First-principles data

## NaHS in P21/m
r2SCAN+rVV10 results
formation energy: -0.82 eV per atom
lab value: NaHS (R-3m): formation enthalpy = -238.9 kJ/mol (298.15 K)

## YInF6 in P21/m
HSE06 results
theoretical band gap: 7.05 eV

## Na2NiH6 in Fm-3m
r²SCAN results
formation energy: -0.25 eV per atom

## HfTaC2 in R-3m, neutral Ta vacancy, 32-atom cell, from the pure elements
PET-OMAD-S (machine-learned potential) results
formation energy: 6.14 eV